Simulation summary

We ran DFT-r2SCAN on H3 Rh1 Sm1 [Cmcm, #63] and found that its density is 8.03 g cm⁻³, its E_compound − E_competing phases is -45 meV atom⁻¹ and its electronic density of states at the Fermi level N(E_F) is 0.11 per eV per atom.

We ran DFT-r2SCAN on Hf2 In2 Rh3 [R-3m, #166] and found that its reflectance dip wavelength is 410 nm and its reflectivity at the dip is 40 %.

When Ge1 O1 Pt1 Sc4 [Cmcm, #63] is calculated with DFT-r2SCAN, the Fermi-level DOS projected onto Sc 3d orbitals (per eV per Sc atom) is 0.43, the Fermi-level DOS projected onto Pt 5d orbitals (per eV per Pt atom) is 0.089, the Fermi-level DOS projected onto Ge 4s orbitals (per eV per Ge atom) is 0.002, the Fermi-level DOS projected onto Ge 4p orbitals (per eV per Ge atom) is 0.075 and the Fermi-level DOS projected onto O 2p orbitals (per eV per O atom) is 0.019.

We ran DFT-r2SCAN on CaRh6GeAs3 [P-6m2] and found that its Fermi-level DOS projected onto Ca 3d orbitals (per eV per Ca atom) is 0.17, its Fermi-level DOS projected onto Rh 4d orbitals (per eV per Rh atom) is 0.58, its Fermi-level DOS projected onto Ge 4s orbitals (per eV per Ge atom) is 0.033, its Fermi-level DOS projected onto Ge 4p orbitals (per eV per Ge atom) is 0.15, its Fermi-level DOS projected onto As 4s orbitals (per eV per As atom) is 0.033 and its Fermi-level DOS projected onto As 4p orbitals (per eV per As atom) is 0.25.

We ran r2SCAN+rVV10 on a film of Fm-3m AgBr(100) on I4/mmm Ba2ZrO4(001), lattice match 2 and found that its work of separation W_sep is 0.698 J m⁻², its shortest interatomic distance across the interface is 2.17 Å and its interfacial dipole energy is 2.18 eV.

We ran DFT-r2SCAN on Cr3 Cu2 Mn1 Se8 [R-3m, #166] (at 300 K) (remark: metallic, and in good metals electrons carry most of the heat; the lattice part leaves out scattering by electrons, so may be too high) and found that its phonon thermal conductivity along the a axis is 10 W/m·K, its lattice thermal conductivity along the b axis is 10 W/m·K and its lattice thermal conductivity along the c axis is 9.9 W/m·K.

We ran r2SCAN+rVV10 on Br6 Ce1 La1 [Amm2, #38] and found that its E_hull is 10 meV atom⁻¹, its cohesive energy of the solid is 4.42 eV per atom and its density is 5.17 g cm⁻³.

When Ga2Al2BAs5 [P1] (P1 order with 53% unlike pairs) is calculated with MACE-MPA-0+D3(BJ) (machine-learned potential), the ΔE_f is -0.20 eV per atom.

When mobile holes (h⁺) in Be1 Cu1 Ga1 Se3 [Cm, #8] is calculated with HSE06 with spin–orbit coupling, the Seebeck coefficient at 300 K and a carrier concentration of 1e+18 cm⁻³ is 559 μV/K, the Seebeck coefficient at 300 K and a carrier concentration of 1e+19 cm⁻³ is 361 μV/K, the Seebeck coefficient at 300 K and a carrier concentration of 1e+20 cm⁻³ is 167 μV/K and the Seebeck coefficient at 300 K and a carrier concentration of 1e+21 cm⁻³ is 28 μV/K.

When H_i in Ga1 Lu5 S9 [P-1, #2] is calculated with r2SCAN with HSE06 band edges, the (+/−) charge transition level above the VBM is 2.02 eV and the (+/−) charge transition level below the CBM is 0.74 eV.

We ran r2SCAN+rVV10 on As1 Cd2 Sb3 Sn2 [C2, #5] (at 600 K) and found that its lattice contribution to the thermal conductivity along a within one grain of size 100 nm is 1.1 W/m·K, its κ_L ∥ b (within one 100 nm grain) is 1.2 W/m·K and its grain-interior phonon thermal conductivity parallel to c at 100 nm grain size is 1.2 W/m·K.

We ran DFT-r2SCAN on HoMnFeCP [C2/m] and found that its ΔE_f is -0.67 eV per atom.

We ran DFT-r2SCAN on Ag2 La1 Mg2 Sn2 [R-3m, #166] and found that its distance between the nearest magnesium and silver atoms is 2.81 Å, its distance between the nearest silver and tin atoms is 2.84 Å and its distance between the nearest lanthanum and tin atoms is 3.31 Å.

We ran DFT-r2SCAN on Au5 Bi4 Pd1 [I4, #79] and found that its bulk modulus B_0 is 84 GPa.

We ran DFT-r2SCAN on amorphous Fe37B32Co31 (remark: a learned potential made the glass) and found that its density is 7.50 g cm⁻³.

When Pd6AgAu5 [P2/m] is calculated with DFT-r2SCAN, the reflectance at 450 nm is 50 %, the reflectance at 550 nm is 56 %, the reflectance at 633 nm is 60 % and the reflectance at 650 nm is 61 %.

We ran DFT-r2SCAN on Cs2 Cu1 O6 Se2 [C2/m, #12] and found that its ΔE_f is -1.21 eV per atom.

We ran r2SCAN with spin–orbit coupling on electrons in the conduction band of As1 Ga4 Sb3 [P-43m, #215] (remark: The undoped crystal's own electrons and holes change the coefficient by 10 μV/K or more up to 10¹⁹ per cm³ at 300 K, up to 10¹⁹ at 600 K and up to 10¹⁹ at 900 K, and the second set's often at heavier doping and lower temperature too. Those values hang on the overlap, and on giving electrons and holes the same relaxation time. r2SCAN can close a real gap. HSE06 gives these bands a gap of 0.27 eV) and found that its Seebeck coefficient at 900 K and a carrier concentration of 1e+18 cm⁻³ is -12 μV/K, its Seebeck coefficient at 900 K and a carrier concentration of 1e+19 cm⁻³ is -44 μV/K and its Seebeck coefficient at 900 K and a carrier concentration of 1e+20 cm⁻³ is -91 μV/K.

We ran DFT-PBEsol on Ca1 Cl6 La1 Na1 [P3, #143] and found that its lowest Γ-point phonon frequency excluding acoustic modes (imaginary reported as negative) is 59.61 cm⁻¹, its average ε_∞ is 3.634, its direction-averaged n(0) is 1.906 and its birefringence Δn (n_e − n_o) is 0.042.

When In2 N2 Nb1 Ti3 [P3m1, #156] is calculated with DFT-r2SCAN, the ΔE_f is -1.09 eV per atom.

When Sr3TiTa4O15 [Pc] is calculated with DFT-r2SCAN, the distance between the nearest titanium and oxygen atoms is 1.84 Å, the distance between the nearest tantalum and oxygen atoms is 1.89 Å and the distance between the nearest strontium and oxygen atoms is 2.57 Å.

When Mg1 Ni7 P2 [I4/mmm, #139] is calculated with DFT-r2SCAN, the distance between the nearest nickel and phosphorus atoms is 2.18 Å and the distance between the nearest magnesium and nickel atoms is 2.56 Å.

We ran DFT-r2SCAN on Cu1 Ge5 O14 Pb3 [C2/c, #15] and found that its effective electron mass at 5° to the c direction is 15 mₑ, its electron mass in a direction 5° away from the perpendicular to the b–c plane is 20 mₑ and its electron effective mass along the b axis is 31 mₑ.

We ran DFT-HSE06 on O_C in 4H-SiC [P6_3mc, #186] (site 2b at 1/3 2/3 0.44) (remark: further charges may be stable) and found that its zero-phonon line for hole capture in charge state +1 is 2.12 eV, its Franck–Condon relaxation energy on hole trapping by the +1 charge state is 0.53 eV, its ⟨ħω⟩ (h⁺ capture, initial q = +1) is 69 meV, its lower bound on the HR factor for hole capture at charge +1 is 7.6, its crossing-point barrier for nonradiative multiphonon hole capture by the center in charge state +1 is 1.20 eV and its free-to-bound emission peak (radiative hole capture, initial q = +1) is 1.59 eV.